According to hybrid DFT (HSE06), interstitial Zn in wurtzite ZnO [P63mc] has a net spin moment (charge +2) of 0 μB. At the DFT (r2SCAN) level, the (110) surface of tetragonal zircon BiVO4 [I41/amd] (ending in 2 O over BiV) shows a surface energy of 0.59 J/m². At the hybrid DFT (HSE06) level, hexagonal Ag2 F6 U1 [P$\bar{6}$2m, No. 189] shows a volume of 14.3 Å³ per atom. According to DFT (r2SCAN), hexagonal Au4 Sr1 Zn6 [P$\bar{6}$m2, No. 187] has an energy of formation of -0.38 eV per atom.